Computed values

KMgTiCl6 in C2/c by r2SCAN+U+rVV10 -> √⟨u²⟩ per Cartesian component for K at 298 K 0.167 Å, √⟨u²⟩ per Cartesian component for Mg at 298 K 0.160 Å, √⟨u²⟩ per Cartesian component for Ti at 298 K 0.151 Å, √⟨u²⟩ per Cartesian component for Cl at 298 K 0.187 Å
Mg3CdS4 in P-43m by r2SCAN -> √⟨u²⟩ per Cartesian component for Mg at 298 K 0.116 Å, √⟨u²⟩ per Cartesian component for Cd at 298 K 0.124 Å, √⟨u²⟩ per Cartesian component for S at 298 K 0.110 Å
Zn3BeS4 in P-43m by r2SCAN -> √⟨u²⟩ per Cartesian component for Zn at 298 K 0.096 Å, √⟨u²⟩ per Cartesian component for Be at 298 K 0.096 Å, √⟨u²⟩ per Cartesian component for S at 298 K 0.083 Å
monoclinic SrLaNiRuO₆ in #7 by r2SCAN+U -> √⟨u²⟩ per Cartesian component for Sr at 298 K 0.081 Å, √⟨u²⟩ per Cartesian component for La at 298 K 0.077 Å, √⟨u²⟩ per Cartesian component for Ni at 298 K 0.064 Å, √⟨u²⟩ per Cartesian component for Ru at 298 K 0.056 Å, √⟨u²⟩ per Cartesian component for O at 298 K 0.085 Å
monoclinic Ca₂CrSbO₆ in #14 by r2SCAN+U -> √⟨u²⟩ per Cartesian component for Ca at 298 K 0.077 Å, √⟨u²⟩ per Cartesian component for Cr at 298 K 0.054 Å, √⟨u²⟩ per Cartesian component for Sb at 298 K 0.049 Å, √⟨u²⟩ per Cartesian component for O at 298 K 0.076 Å
NiCr2O4 in Ima2 by r2SCAN+U -> √⟨u²⟩ per Cartesian component for Ni at 298 K 0.070 Å, √⟨u²⟩ per Cartesian component for Cr at 298 K 0.059 Å, √⟨u²⟩ per Cartesian component for O at 298 K 0.070 Å
monoclinic TlZn(SO₄)Cl in #14 by r2SCAN -> √⟨u²⟩ per Cartesian component for Tl at 298 K 0.192 Å, √⟨u²⟩ per Cartesian component for Zn at 298 K 0.136 Å, √⟨u²⟩ per Cartesian component for S at 298 K 0.125 Å, √⟨u²⟩ per Cartesian component for Cl at 298 K 0.169 Å, √⟨u²⟩ per Cartesian component for O at 298 K 0.173 Å
CsMn4Cl9 in I41/a by r2SCAN+U+rVV10 -> √⟨u²⟩ per Cartesian component for Cs at 298 K 0.170 Å, √⟨u²⟩ per Cartesian component for Mn at 298 K 0.132 Å, √⟨u²⟩ per Cartesian component for Cl at 298 K 0.134 Å